Calculated properties

Task: estimate the HSE06 on a learned potential's paths result for V_O migration in orthorhombic Ba₄Mn₃O₁₀ (Cmce, #64) (ion charge: -2, path: the easiest).
Answer: migration barrier 0.49 eV